Computed values

According to r2SCAN+rVV10 and r2SCAN, Ag₂TeSeS₂ (space group Cc) (remark: signs depend on the cell's orientation) has a piezo constant e11 of -0.28 C/m2, a piezo constant e12 of 0.20 C/m2, a piezo constant e13 of -0.19 C/m2, a piezo constant e15 of 0.38 C/m2, a piezo constant e24 of 0.44 C/m2 and a piezo constant e26 of 0.19 C/m2.
According to r2SCAN+rVV10 and r2SCAN, trigonal Te (space group P3<sub>1</sub>21) (remark: signs depend on the cell's orientation) has a piezo constant e11 of -1.06 C/m2 and a piezo constant e14 of -0.29 C/m2.
According to r²SCAN, Sn3GeO5 (space group P21) (remark: signs depend on the cell's orientation) has a piezo constant e14 of -0.43 C/m2, a piezo constant e16 of 0.14 C/m2, a piezo constant e21 of 0.21 C/m2, a piezo constant e22 of -0.08 C/m2, a piezo constant e23 of 0.11 C/m2 and a piezo constant e25 of 0.02 C/m2.
At the r2SCAN+rVV10 and r2SCAN level, Sr<sub>3</sub>Ba<sub>3</sub>As<sub>4</sub>P<sub>2</sub> (space group P-62m) (remark: signs depend on the cell's orientation) shows a piezo constant e11 of -0.06 C/m2.
According to r²SCAN, Sc2WO6 (space group P321) (remark: signs depend on the cell's orientation) has a piezo constant e11 of 0.29 C/m2 and a piezo constant e14 of -0.88 C/m2.
According to r²SCAN, V<sub>4</sub>Y<sub>3</sub>LaO<sub>16</sub> (space group C222) (remark: signs depend on the cell's orientation) has a piezo constant e14 of 0.03 C/m2, a piezo constant e25 of -0.02 C/m2 and a piezo constant e36 of -0.02 C/m2.
At the r2SCAN+U and HSE06 level, MnBaF<sub>5</sub> (space group P2<sub>1</sub>2<sub>1</sub>2<sub>1</sub>) (remark: signs depend on the cell's orientation) shows a piezo constant e14 of 0.12 C/m2, a piezo constant e25 of 0.01 C/m2 and a piezo constant e36 of 0.02 C/m2.
According to r2SCAN and HSE06, Cu2MnSiSe4 (space group Pmn21) (remark: signs depend on the cell's orientation) has a piezo constant e15 of 0.00 C/m2, a piezo constant e24 of 0.04 C/m2, a piezo constant e31 of 0.11 C/m2, a piezo constant e32 of 0.09 C/m2 and a piezo constant e33 of -0.17 C/m2.
At the r2SCAN+rVV10 and r2SCAN level, CaAs2S4 (space group P1) (remark: signs depend on the cell's orientation) shows a piezo constant e11 of 0.34 C/m2, a piezo constant e12 of 0.11 C/m2, a piezo constant e13 of -0.05 C/m2, a piezo constant e14 of 0.13 C/m2, a piezo constant e15 of 0.11 C/m2 and a piezo constant e16 of -0.14 C/m2.
At the r²SCAN level, Hg<sub>3</sub>S<sub>2</sub>F<sub>2</sub> (space group I2<sub>1</sub>3) (remark: signs depend on the cell's orientation) shows a piezo constant e14 of -0.53 C/m2.
According to r²SCAN, Ga<sub>12</sub>BaO<sub>19</sub> (space group P6<sub>3</sub>mc) (remark: signs depend on the cell's orientation) has a piezo constant e15 of -0.04 C/m2, a piezo constant e31 of 0.06 C/m2 and a piezo constant e33 of 0.91 C/m2.
At the r2SCAN+U and HSE06 level, V2MoSiO6 (space group P1) (remark: signs depend on the cell's orientation) shows a piezo constant e11 of -0.15 C/m2, a piezo constant e12 of 0.18 C/m2, a piezo constant e13 of 0.05 C/m2, a piezo constant e14 of -0.13 C/m2, a piezo constant e15 of 0.54 C/m2 and a piezo constant e16 of -0.41 C/m2.
At the r²SCAN level, Zn4BeS5 (space group I-4m2) (remark: signs depend on the cell's orientation) shows a piezo constant e15 of -0.06 C/m2 and a piezo constant e31 of -0.09 C/m2.
At the r2SCAN+rVV10 and r2SCAN level, BaP (space group P-62m) (remark: signs depend on the cell's orientation) shows a piezo constant e11 of -0.11 C/m2.
According to r2SCAN+rVV10 and r2SCAN, chalcopyrite GaLiTe<sub>2</sub> (space group I-42d) (remark: signs depend on the cell's orientation) has a piezo constant e14 of 0.00 C/m2 and a piezo constant e36 of 0.02 C/m2.
According to r²SCAN, ZnCu<sub>2</sub>SiTe<sub>2</sub>S<sub>2</sub> (space group Fmm2) (remark: signs depend on the cell's orientation) has a piezo constant e15 of 0.07 C/m2, a piezo constant e24 of 0.01 C/m2, a piezo constant e31 of 0.13 C/m2, a piezo constant e32 of 0.04 C/m2 and a piezo constant e33 of 0.19 C/m2.